{"formula": "amorphous Al0.8Ge0.2O1.6 on 4H-SiC", "xc": "dielectric-dependent PBE0", "remark": "a learned potential made the glass", "calculated insulator band gap [eV]": 6.795}
{"formula": "interface between amorphous Ba2Nb2O7 and GaN", "xc": "dielectric-dependent PBE0", "remark": "a learned potential made the glass", "calculated insulator band gap [eV]": 5.993}
{"formula": "interface between amorphous Al2Mg2O5 and ML MoSe2", "xc": "dielectric-dependent PBE0", "remark": "a learned potential made the glass; this method failed its lab check", "calculated insulator band gap [eV]": 6.593}
{"formula": "interface between amorphous TaO1.82N0.45 and Ge", "xc": "dielectric-dependent PBE0", "remark": "a learned potential made the glass; this method failed its lab check", "calculated insulator band gap [eV]": 4.176}
{"formula": "interface between amorphous Sr2Y2O5 and 4H-SiC", "xc": "dielectric-dependent PBE0", "remark": "a learned potential made the glass", "calculated insulator band gap [eV]": 5.107}
{"formula": "interface between amorphous Ti0.9B0.1O1.42N0.35 and GaN", "xc": "dielectric-dependent PBE0", "remark": "a learned potential made the glass", "calculated insulator band gap [eV]": 3.515}
{"formula": "interface between amorphous Pr0.7Zr0.3ON0.43 and GaN", "xc": "dielectric-dependent PBE0", "remark": "a learned potential made the glass; 4f levels left out", "calculated insulator band gap [eV]": 3.494}
{"formula": "interface between amorphous B0.8Al0.2O1.5 and Si", "xc": "dielectric-dependent PBE0", "remark": "a learned potential made the glass; this method failed its lab check", "calculated insulator band gap [eV]": 9.316}